Computed values

orthorhombic Ti8VGa2 (space group Immm) / r2SCAN / unit-cell volume (Z = 2) 363.9 Å³ / volume per atom 16.54 Å³
Cu2IBr (space group P-4m2) / r²SCAN+rVV10 / unit-cell volume 97.80 Å³ / number of atoms in the cell 4
rhombohedral MnNiTe2 (space group R3m) / rev-vdW-DF2 / unit-cell volume (hexagonal axes) 277.4 Å³ / number of formula units Z 3
triclinic LiNbAs2O7 (space group P1) / r2SCAN / unit-cell volume 145.4 Å³ / number of atoms in the cell 11
HfMo2O8 (space group P-3m1) / r²SCAN+D3(BJ) / unit-cell volume (Z = 1) 174.0 Å³
HfTi3Al2C2 (space group P3m1) / PET-OMat-S (machine-learned potential) / unit-cell volume 117.7 Å³ / number of atoms in the cell 8
rhombohedral Th2Fe11Co6 (space group R-3m) / r2SCAN / unit-cell volume (hexagonal axes, 57 atoms) 780.3 Å³
trigonal Zn2SSe (space group P3m1) / LDA+U / unit-cell volume 78.65 Å³ / number of atoms in the cell 4 / volume per atom 19.66 Å³
Y3CI3 (space group C2/m) / r2SCAN / unit-cell volume 870.5 Å³ / number of atoms in the cell 28
rhombohedral PdNi (space group R-3m) / PBEsol / unit-cell volume (hexagonal axes) 76.24 Å³ / number of formula units Z 3
MgCd2Pr (space group Fm-3m) / MACE-MPA-0 (machine-learned potential) / unit-cell volume 400.3 Å³ / number of atoms in the cell 16
trigonal GeSi3 (space group P3m1) / PBEsol / unit-cell volume 82.97 Å³ / number of atoms in the cell 4 / volume per atom 20.74 Å³
monoclinic BaCa11C24 (space group Pm) / r²SCANh / unit-cell volume 601.6 Å³ / number of atoms in the cell 36
orthorhombic Ni2GeSi (space group Pmn21) / PBEsol / unit-cell volume 99.74 Å³ / number of atoms in the cell 8
orthorhombic Mg2AuIn (space group Cmmm) / LDA / unit-cell volume (Z = 2) 151.1 Å³
2H-WSe2 (space group P63/mmc) / MS2 / unit-cell volume 130.2 Å³ / number of atoms in the cell 6
orthorhombic RhGa3 (space group Cmcm) / r2SCAN / unit-cell volume (Z = 4) 249.0 Å³ / volume per atom 15.56 Å³
hcp Ta / PBEsol / unit-cell volume (2 atoms) 36.23 Å³
trigonal MgCdHgSe3 (space group P3m1) / r2SCAN / unit-cell volume (Z = 1) 169.2 Å³ / volume per atom 28.20 Å³
cubic Ru (space group Im-3m) / MS-PBEl / unit-cell volume 27.79 Å³ / number of atoms in the cell 2 / volume per atom 13.90 Å³
Hf4Mn (space group I4/m) / PBEsol / unit-cell volume 189.9 Å³ / number of atoms in the cell 10 / volume per atom 18.99 Å³
Mo2BC (space group Cmcm) / PBE / unit-cell volume 166.7 Å³ / number of atoms in the cell 16
monoclinic RbSmGaH7 (space group P21) / r2SCAN / unit-cell volume 1203 Å³ / number of formula units Z 8 / volume per atom 15.04 Å³
rutile SnO2 (space group P42/mnm) / PBE / unit-cell volume 74.92 Å³ / number of atoms in the cell 6